Ba2HgB2S6 (C2/m) was studied in DFT (r2SCAN), where its energy above hull (E_hull) equals 55 meV atom⁻¹, its E_coh per atom equals 4.34 eV per atom, its mass density equals 4.34 g/cc and its E_form (SOC) equals -1.190 eV per atom.